Formula	Space group	Functional	Result
Ba2 Ca1 O6 W1	C2/m	HISS+SOC	unit cell volume 292.4 Å³; number of atoms in the cell 20
Zr6Co4AgAu	I4/mmm	DFT-r2SCAN	unit cell volume (Z = 2) 412.0 Å³
ordered Mg0.75Zn0.25WO4	C2	DFT-HSE06	unit cell volume 527.3 Å³; number of atoms in the cell 48
Cu1 Ni1	P-6m2	PET-OMat-S (machine-learned potential)	unit cell volume (2 atoms) 22.39 Å³
Si1 Te4 Tl2 Zn1	I-42m	DFT-HSE06	unit cell volume 502.3 Å³; number of atoms in the cell 16
PtTl2	I4/mcm	DFT-PBE	unit cell volume 280.8 Å³; number of atoms in the cell 12
ordered Hf0.5Zr0.5N	Amm2	DFT-PBEsol	unit cell volume (8 atoms) 92.71 Å³
Cd1 Fe1 Pt2	P4/mmm	PET-OMat-S (machine-learned potential)	unit cell volume 63.23 Å³; number of atoms in the cell 4
KSb	P21/c	LAK	unit cell volume (Z = 8) 633.4 Å³
Si1 Ti1	Cmcm	DFT-r2SCAN	unit cell volume 118.0 Å³; number of atoms in the cell 8; volume per atom 14.75 Å³
Ag1 As2 Bi2 Hg1	Pm	optPBE-vdW	unit cell volume (6 atoms) 164.7 Å³
Co1 Fe1	P-6m2	MACE-MPA-0 (machine-learned potential)	unit cell volume (Z = 1) 23.17 Å³
Ag1 Cu5 La4 Pt2	Fmm2	DFT-HSE06	unit cell volume (Z = 4) 1061 Å³
B1 Cr3 S6	Pnma	r2SCAN+rVV10	unit cell volume (40 atoms) 650.0 Å³
I6 Mg1 Th1	P-31m	r2SCAN+D3(BJ)	unit cell volume 346.3 Å³; number of formula units Z 1
Cd1 O6 Sn1 Te1	P312	SCAN+rVV10	unit cell volume (9 atoms) 115.0 Å³; volume per atom 12.78 Å³
ordered LaCo4Al0.5Ga0.5	Immm	DFT-r2SCAN	unit cell volume 373.1 Å³; number of atoms in the cell 24
Ba3 I1 N4 Re1	P2_1/m	r2SCAN+rVV10	unit cell volume 424.8 Å³; number of atoms in the cell 18
Ga1 Pd2 Sc1	Cmcm	DFT-PBEsol	unit cell volume 258.0 Å³; number of atoms in the cell 16
Al6SiGe	P-6m2	DFT (LDA)	unit cell volume (8 atoms) 127.0 Å³
Ge3 La5	P6_3/mcm	r2SCAN+D4	unit cell volume (Z = 2) 486.4 Å³
Cu	I4/mmm	MACE-MPA-0 (machine-learned potential)	unit cell volume (2 atoms) 24.24 Å³
N2 Sn1 Sr1	R-3m	r2SCAN+rVV10	unit cell volume (hexagonal axes, 12 atoms) 171.7 Å³
Cs1 H6 In1 Ru1	P312	DFT-PBEsol	unit cell volume (Z = 1) 128.0 Å³; volume per atom 14.22 Å³
ScSe2	C2/m	DFT-r2SCAN	unit cell volume 293.4 Å³; number of atoms in the cell 12; volume per atom 24.45 Å³
Cu2 Ga2 Se3 Te1	C2	DFT-PBEsol	unit cell volume 364.6 Å³; number of formula units Z 2
ordered In0.6Ga0.2Al0.2P0.4As0.6	Cm	DFT-PBEsol	unit cell volume 495.1 Å³; number of atoms in the cell 20
As2 Na8 Te1	R-3m	DFT-r2SCAN	unit cell volume (hexagonal axes) 882.1 Å³; number of formula units Z 3
Al31 Bi16 Rh1 Sb16	C2	r2SCAN+rVV10	unit cell volume (Z = 2) 3881 Å³
Ru1 Sc1 Zn2	Fm-3m	r2SCAN+SOC	unit cell volume 241.8 Å³; number of atoms in the cell 16; volume per atom 15.11 Å³
Bi2 O6 Zn1 Zr1	R3	DFT-r2SCAN	unit cell volume (hexagonal axes) 414.3 Å³; number of atoms in the cell 30
In1 K2 Sb2 Tl1	Cm	DFT (LDA)	unit cell volume (12 atoms) 409.9 Å³; volume per atom 34.16 Å³